Computed values

According to r2SCAN, Sr3Mg2Au3In (#38) has a volume per atom of 26.4 Å3/atom.